formula & space group & functional & result \\
\hline
LiNdO$_{2}$ & P2$_{1}$/c, monoclinic & r2SCAN+rVV10 & unit cell volume 195.5 Å³; number of atoms in the cell 16 \\
EuSbBS4 & Pnma & r²SCAN & unit cell volume (Z = 4) 650.7 Å³ \\
Cu$_{2}$LaPt & R3m, rhombohedral & HSEsol & volume of the conventional unit cell (hexagonal axes) 229.5 Å³; number of atoms in the cell 12 \\
Ag$_{16}$S$_{16}$Sn$_{7}$Te$_{8}$W & Fmm2, orthorhombic & r2SCANh & unit-cell volume 5194 Å³; number of atoms in the cell 192 \\
PdPtSi$_{2}$ & P2$_{1}$/m, monoclinic & GGA-PBE & unit cell volume (Z = 2) 122.2 Å³ \\
Ge$_{2}$Pb & Imm2, orthorhombic & HSE & cell volume V 342.4 Å³; number of atoms in the cell 12 \\
Co$_{2}$PdRu$_{2}$Si$_{10}$ & R3m, rhombohedral & MACE-MPA-0 (machine-learned potential) & cell volume (hexagonal axes, 45 atoms) 651.6 Å³ \\
N$_{8}$O$_{24}$PaRuSr$_{16}$Ta$_{6}$ & P1, triclinic & r²SCAN & conventional cell volume (56 atoms) 838.9 Å³; volume per atom 14.98 Å³ \\
FePd2Cu & P4/mmm & EAM (force field) & cell volume V (4 atoms) 53.62 Å³; volume per atom 13.40 Å³ \\
Mg$_{8}$Pt$_{6}$Sc & R-3, rhombohedral & r²SCAN & cell volume V (hexagonal axes) 837.5 Å³; number of atoms in the cell 45 \\
KNbO$_{7}$Se$_{2}$ & Cmc2$_{1}$, orthorhombic & r2SCAN+rVV10 & cell volume 646.8 Å³; number of formula units Z 4; volume per atom 14.70 Å³ \\
MoRu$_{4}$TaTi$_{2}$ & P4/mmm, tetragonal & PET-OMat-S (machine-learned potential) & unit cell volume 120.7 Å³; number of formula units Z 1 \\
C$_{2}$Ge$_{2}$TiV$_{3}$ & P3m1, trigonal & HSE03 & unit cell volume (8 atoms) 95.13 Å³; volume per atom 11.89 Å³ \\
BaGeO$_{6}$Os & P-31c, trigonal & GGA-PBEsol & volume of the unit cell 258.7 Å³; number of atoms in the cell 18 \\
Ba$_{2}$Cl$_{2}$NiO$_{10}$Te$_{4}$ & P-1, triclinic & r2SCAN+U & cell volume 353.8 Å³; number of atoms in the cell 19 \\
O$_{6}$Sn$_{2}$TiZr & P4mm, tetragonal & MACE-MPA-0 (machine-learned potential) & cell volume 151.2 Å³; number of formula units Z 1 \\